Compound  Space group  Theory  Result
YCoNiGa2  No. 119  DFT (r2SCAN)  volume dependence of the magnetic moment, ∂ln m/∂ln V 1.71; incompressibility K 109 GPa
Sr3LaIn2  Pmc21  DFT (r2SCAN)  per-atom electron population of the occupied La(5d) states 2.2; band center ε_5d − EF of occupied La states -0.98 eV; per-atom electron population of the occupied La(4f) states 0.1; band center ε_4f − EF of occupied La states -0.52 eV; per-atom electron population of the occupied In(5s) states 1.5; band center ε_5s − EF of occupied In states -5.01 eV